Calculations on hole carriers in hexagonal SrTa4O11 (P6322) with HSE06+SOC yield a maximum PF/τ at 300 K of 6.9 ×10¹⁰ W/(m K² s) and a maximum PF/τ at 900 K of 18 ×10¹⁰ W/(m K² s).